First-principles data

Cu6Sn5(100) on cubic ZrO2(110) by r2SCAN+rVV10 (remark: this method failed a lab check: work of separation) => work of separation 0.84 J/m²
tetragonal Sr2FeO2F2 in I4/mmm, uniaxial strain ∥ [110]: -2.4% by HSE06 => lowest optical phonon at the zone centre (negative if imaginary) 118.6 cm⁻¹
C7H14N4OS in P-1 by r2SCAN+rVV10 => quadrupole coupling size (S) 34.6 MHz, highest NQR line (S) 18.7 MHz
Ba2Au4Ga3Sn in P-4m2, neutral Ga vacancy (4-fold site), 30-atom cell by r2SCAN => density of states within about 0.4 eV of the Fermi level 0.456 states/eV per atom
triclinic FeVO4 in P-1 by r2SCAN+U => elastic constant (C45) -0.1 GPa, elastic constant (C46) -1.7 GPa, elastic constant (C56) -4.9 GPa
orthorhombic Y2Ni2Ga in Immm by PBEsol => density of states within about 0.2 eV of the Fermi level 0.708 states/eV per atom
rhombohedral H4PbNCl3 in R3 by PET-MAD-S 1.6 (machine-learned potential) => lowest optical phonon at the zone centre (negative if imaginary) 59.36 cm⁻¹
rhombohedral Sc2Zr4Ti in R3m by r2SCAN => energy of formation 0.06 eV/atom
RbAgCeBr6 in P-31c by r2SCAN+rVV10 => energy above hull 44 meV/atom, cohesive energy 3.42 eV/atom, density 4.03 g/cm³
tetragonal NpSbTe in P4/nmm by HSE06 => computed band gap 0.00 eV
orthorhombic AgAsSe in Pnma by PET-OMAD-S (machine-learned potential) => energy of formation -0.01 eV/atom
rhombohedral MgZnSc3SbS8 in R3m, temperature: 300, bands: hse06, doping: 20 by r2SCAN's bands fitted to HSE06's (without spin-orbit coupling) => band gap of the bands used, in HSE06, negative for an overlap 1.06 eV
tetragonal Ca4MgPd5 in P4/mmm by r2SCAN (remark: metallic, and in good metals electrons carry most of the heat) => bulk over shear modulus 2.77, longitudinal sound speed 4.08 km/s, transverse sound speed 2.01 km/s, mean sound speed 2.26 km/s, Debye temperature 247 K, minimum lattice thermal conductivity 0.61 W/(m K)
orthorhombic Sc4SiSe2 in Cmcm by r2SCAN => bulk modulus 83 GPa
orthorhombic KB3Se5 in P2_12_12 by r2SCAN => net moment 0.00 μB/atom
rhombohedral PbZn(SO4)2 in R-3 by r2SCAN => mean electron mass 0.97 m_e